DFT results

Calculations on Sc3NiIr (space group Pmmn) with DFT (r2SCAN) yield an orbital-resolved DOS at EF for Sc 3d (eV⁻¹ per Sc atom) of 0.99, an orbital-resolved DOS at EF for Ni 3d (eV⁻¹ per Ni atom) of 0.31 and an orbital-resolved DOS at EF for Ir 5d (eV⁻¹ per Ir atom) of 0.24.

Calculations on ordered ScAs0.75P0.25 (space group Cmmm) with DFT (r2SCAN) yield an orbital-resolved DOS at EF for Sc 3d (eV⁻¹ per Sc atom) of 0.13, an orbital-resolved DOS at EF for As 4s (eV⁻¹ per As atom) of 0.00, an orbital-resolved DOS at EF for As 4p (eV⁻¹ per As atom) of 0.081 and an orbital-resolved DOS at EF for P 3p (eV⁻¹ per P atom) of 0.069.

Calculations on ScPd5Al4 (space group P4/mmm) with DFT (r2SCAN) yield an orbital-resolved DOS at EF for Sc 3d (eV⁻¹ per Sc atom) of 0.82, an orbital-resolved DOS at EF for Pd 4d (eV⁻¹ per Pd atom) of 0.23 and an orbital-resolved DOS at EF for Al 3p (eV⁻¹ per Al atom) of 0.31.

With DFT (r2SCAN), we obtain for YMnNi2 (space group R-3m) an orbital-resolved DOS at EF for Y 4d (eV⁻¹ per Y atom) of 0.49, an orbital-resolved DOS at EF for Mn 3d (eV⁻¹ per Mn atom) of 0.35 and an orbital-resolved DOS at EF for Ni 3d (eV⁻¹ per Ni atom) of 0.32.

With r2SCAN+U, we obtain for Co2P5O15 (space group P2/c) an orbital-resolved DOS at EF for Co 3d (eV⁻¹ per Co atom) of 1.73, an orbital-resolved DOS at EF for P 3p (eV⁻¹ per P atom) of 0.009 and an orbital-resolved DOS at EF for O 2p (eV⁻¹ per O atom) of 0.087.

Calculations on MgNi6Zn5 (space group Immm) with DFT (r2SCAN) yield an orbital-resolved DOS at EF for Ni 3d (eV⁻¹ per Ni atom) of 0.30 and an orbital-resolved DOS at EF for Zn 3d (eV⁻¹ per Zn atom) of 0.010.

With DFT (r2SCAN), we obtain for LaRhSn2 (space group Cmcm) an orbital-resolved DOS at EF for La 5d (eV⁻¹ per La atom) of 0.40, an orbital-resolved DOS at EF for La 4f (eV⁻¹ per La atom) of 0.069, an orbital-resolved DOS at EF for Rh 4d (eV⁻¹ per Rh atom) of 0.34, an orbital-resolved DOS at EF for Sn 5s (eV⁻¹ per Sn atom) of 0.045 and an orbital-resolved DOS at EF for Sn 5p (eV⁻¹ per Sn atom) of 0.21.

With DFT (r2SCAN), we obtain for fluorite-type thulium dihydride an orbital-resolved DOS at EF for Tm 5d (eV⁻¹ per Tm atom) of 0.53 and an orbital-resolved DOS at EF for H 1s (eV⁻¹ per H atom) of 0.005.

With DFT (r2SCAN), we obtain for TlRa2Ca3Cu4O11 (space group Pmm2) an orbital-resolved DOS at EF for Tl 6s (eV⁻¹ per Tl atom) of 0.003, an orbital-resolved DOS at EF for Tl 6p (eV⁻¹ per Tl atom) of 0.010, an orbital-resolved DOS at EF for Ra 6d (eV⁻¹ per Ra atom) of 0.009, an orbital-resolved DOS at EF for Ca 3d (eV⁻¹ per Ca atom) of 0.003, an orbital-resolved DOS at EF for Cu 3d (eV⁻¹ per Cu atom) of 0.25 and an orbital-resolved DOS at EF for O 2p (eV⁻¹ per O atom) of 0.20.

Calculations on Sc2CrC3 (space group Pbam) with DFT (r2SCAN) yield an orbital-resolved DOS at EF for Sc 3d (eV⁻¹ per Sc atom) of 0.34, an orbital-resolved DOS at EF for Cr 3d (eV⁻¹ per Cr atom) of 0.89 and an orbital-resolved DOS at EF for C 2p (eV⁻¹ per C atom) of 0.12.

With DFT (r2SCAN), we obtain for Zr13Rh2 (space group P-1) an orbital-resolved DOS at EF for Zr 4d (eV⁻¹ per Zr atom) of 1.00 and an orbital-resolved DOS at EF for Rh 4d (eV⁻¹ per Rh atom) of 0.37.

Calculations on Y2CdGe2 (space group P4/mbm) with DFT (r2SCAN) yield an orbital-resolved DOS at EF for Y 4d (eV⁻¹ per Y atom) of 0.50, an orbital-resolved DOS at EF for Cd 4d (eV⁻¹ per Cd atom) of 0.012, an orbital-resolved DOS at EF for Ge 4s (eV⁻¹ per Ge atom) of 0.004 and an orbital-resolved DOS at EF for Ge 4p (eV⁻¹ per Ge atom) of 0.14.

Calculations on Sr2Pt2Au (space group C2/c) with DFT (r2SCAN) yield an orbital-resolved DOS at EF for Sr 4d (eV⁻¹ per Sr atom) of 0.20, an orbital-resolved DOS at EF for Pt 5d (eV⁻¹ per Pt atom) of 0.16 and an orbital-resolved DOS at EF for Au 5d (eV⁻¹ per Au atom) of 0.069.

Calculations on La3Al2Sn3 (space group Cmcm) with DFT (r2SCAN) yield an orbital-resolved DOS at EF for La 5d (eV⁻¹ per La atom) of 0.72, an orbital-resolved DOS at EF for La 4f (eV⁻¹ per La atom) of 0.060, an orbital-resolved DOS at EF for Al 3p (eV⁻¹ per Al atom) of 0.20, an orbital-resolved DOS at EF for Sn 5s (eV⁻¹ per Sn atom) of 0.015 and an orbital-resolved DOS at EF for Sn 5p (eV⁻¹ per Sn atom) of 0.24.

Calculations on La5AuIn4 (space group P4/mmm) with DFT (r2SCAN) yield an orbital-resolved DOS at EF for La 5d (eV⁻¹ per La atom) of 0.95, an orbital-resolved DOS at EF for La 4f (eV⁻¹ per La atom) of 0.095, an orbital-resolved DOS at EF for Au 5d (eV⁻¹ per Au atom) of 0.13, an orbital-resolved DOS at EF for In 5s (eV⁻¹ per In atom) of 0.034 and an orbital-resolved DOS at EF for In 5p (eV⁻¹ per In atom) of 0.35.

With DFT (r2SCAN), we obtain for BaIn2Ga4 (space group Immm) an orbital-resolved DOS at EF for Ba 5d (eV⁻¹ per Ba atom) of 0.66, an orbital-resolved DOS at EF for In 5s (eV⁻¹ per In atom) of 0.080, an orbital-resolved DOS at EF for In 5p (eV⁻¹ per In atom) of 0.27, an orbital-resolved DOS at EF for Ga 4s (eV⁻¹ per Ga atom) of 0.043 and an orbital-resolved DOS at EF for Ga 4p (eV⁻¹ per Ga atom) of 0.26.

With DFT (r2SCAN), we obtain for Mg2Pd5Bi (space group Pbam) an orbital-resolved DOS at EF for Pd 4d (eV⁻¹ per Pd atom) of 0.30, an orbital-resolved DOS at EF for Bi 6s (eV⁻¹ per Bi atom) of 0.11 and an orbital-resolved DOS at EF for Bi 6p (eV⁻¹ per Bi atom) of 0.52.

Calculations on CaCu10Ag (space group Pmmm) with DFT (r2SCAN) yield an orbital-resolved DOS at EF for Ca 3d (eV⁻¹ per Ca atom) of 0.26, an orbital-resolved DOS at EF for Cu 3d (eV⁻¹ per Cu atom) of 0.088 and an orbital-resolved DOS at EF for Ag 4d (eV⁻¹ per Ag atom) of 0.025.

Calculations on Ca3AgZn8 (space group R3m) with DFT (r2SCAN) yield an orbital-resolved DOS at EF for Ca 3d (eV⁻¹ per Ca atom) of 0.54, an orbital-resolved DOS at EF for Ag 4d (eV⁻¹ per Ag atom) of 0.035 and an orbital-resolved DOS at EF for Zn 3d (eV⁻¹ per Zn atom) of 0.008.

With DFT (r2SCAN), we obtain for La4Cu2Au5 (space group P2/m) an orbital-resolved DOS at EF for La 5d (eV⁻¹ per La atom) of 1.15, an orbital-resolved DOS at EF for La 4f (eV⁻¹ per La atom) of 0.13, an orbital-resolved DOS at EF for Cu 3d (eV⁻¹ per Cu atom) of 0.088 and an orbital-resolved DOS at EF for Au 5d (eV⁻¹ per Au atom) of 0.062.

Calculations on Ti2ZnAl (space group P4/mmm) with DFT (r2SCAN) yield an orbital-resolved DOS at EF for Ti 3d (eV⁻¹ per Ti atom) of 0.71, an orbital-resolved DOS at EF for Zn 3d (eV⁻¹ per Zn atom) of 0.014 and an orbital-resolved DOS at EF for Al 3p (eV⁻¹ per Al atom) of 0.13.

With DFT (r2SCAN), we obtain for MgZr5P6 (space group C2/m) an orbital-resolved DOS at EF for Zr 4d (eV⁻¹ per Zr atom) of 0.61 and an orbital-resolved DOS at EF for P 3p (eV⁻¹ per P atom) of 0.12.

With DFT (r2SCAN), we obtain for Mg6Ga2N (space group Fm-3m) an orbital-resolved DOS at EF for Ga 4s (eV⁻¹ per Ga atom) of 0.053, an orbital-resolved DOS at EF for Ga 4p (eV⁻¹ per Ga atom) of 1.02 and an orbital-resolved DOS at EF for N 2p (eV⁻¹ per N atom) of 0.18.

With DFT (r2SCAN), we obtain for Zr4VRu5 (space group P4/mmm) an orbital-resolved DOS at EF for Zr 4d (eV⁻¹ per Zr atom) of 0.24, an orbital-resolved DOS at EF for V 3d (eV⁻¹ per V atom) of 0.78 and an orbital-resolved DOS at EF for Ru 4d (eV⁻¹ per Ru atom) of 0.28.

With r2SCAN+rVV10, we obtain for La6AsTe3S2 (space group C2/m) an orbital-resolved DOS at EF for La 5d (eV⁻¹ per La atom) of 0.59, an orbital-resolved DOS at EF for La 4f (eV⁻¹ per La atom) of 0.11, an orbital-resolved DOS at EF for As 4s (eV⁻¹ per As atom) of 0.003, an orbital-resolved DOS at EF for As 4p (eV⁻¹ per As atom) of 0.058, an orbital-resolved DOS at EF for Te 5s (eV⁻¹ per Te atom) of 0.002 and an orbital-resolved DOS at EF for Te 5p (eV⁻¹ per Te atom) of 0.061.

With DFT (r2SCAN), we obtain for AgAl (space group Pmmn) an orbital-resolved DOS at EF for Ag 4d (eV⁻¹ per Ag atom) of 0.047 and an orbital-resolved DOS at EF for Al 3p (eV⁻¹ per Al atom) of 0.22.

Calculations on TiPt5Sb (space group P4/mmm) with DFT (r2SCAN) yield an orbital-resolved DOS at EF for Ti 3d (eV⁻¹ per Ti atom) of 1.29, an orbital-resolved DOS at EF for Pt 5d (eV⁻¹ per Pt atom) of 0.41, an orbital-resolved DOS at EF for Sb 5s (eV⁻¹ per Sb atom) of 0.14 and an orbital-resolved DOS at EF for Sb 5p (eV⁻¹ per Sb atom) of 0.22.

With r2SCAN+rVV10, we obtain for Sr2Mg3Bi4 (space group Cmce) an orbital-resolved DOS at EF for Sr 4d (eV⁻¹ per Sr atom) of 0.14, an orbital-resolved DOS at EF for Bi 6s (eV⁻¹ per Bi atom) of 0.010 and an orbital-resolved DOS at EF for Bi 6p (eV⁻¹ per Bi atom) of 0.47.

Calculations on EuNiIn4 (space group Cmcm) with DFT (r2SCAN) yield an orbital-resolved DOS at EF for Eu 5d (eV⁻¹ per Eu atom) of 0.34, an orbital-resolved DOS at EF for Eu 4f (eV⁻¹ per Eu atom) of 0.45, an orbital-resolved DOS at EF for Ni 3d (eV⁻¹ per Ni atom) of 0.34, an orbital-resolved DOS at EF for In 5s (eV⁻¹ per In atom) of 0.058 and an orbital-resolved DOS at EF for In 5p (eV⁻¹ per In atom) of 0.22.

With DFT (r2SCAN), we obtain for Mg2NbPd8 (space group C2/m) an orbital-resolved DOS at EF for Nb 4d (eV⁻¹ per Nb atom) of 1.55 and an orbital-resolved DOS at EF for Pd 4d (eV⁻¹ per Pd atom) of 0.33.

Calculations on BaCuSe2 (space group P4/nmm) with r2SCAN+rVV10 yield an orbital-resolved DOS at EF for Ba 5d (eV⁻¹ per Ba atom) of 0.035, an orbital-resolved DOS at EF for Cu 3d (eV⁻¹ per Cu atom) of 0.35 and an orbital-resolved DOS at EF for Se 4p (eV⁻¹ per Se atom) of 0.43.

With DFT (r2SCAN), we obtain for AgAu14Bi (space group P4/mmm) an orbital-resolved DOS at EF for Ag 4d (eV⁻¹ per Ag atom) of 0.056, an orbital-resolved DOS at EF for Au 5d (eV⁻¹ per Au atom) of 0.092, an orbital-resolved DOS at EF for Bi 6s (eV⁻¹ per Bi atom) of 0.039 and an orbital-resolved DOS at EF for Bi 6p (eV⁻¹ per Bi atom) of 0.57.